{"compound": "L12 Fe3Au", "method": "DFT-PBEsol", "magnetic moment [μB per formula unit]": 7.82}
{"compound": "Ta3VO8", "space_group": "P2/m, no. 10", "method": "DFT (LDA)", "remark": "another spin order may be lower", "magnetic moment [μB per formula unit]": 2.52}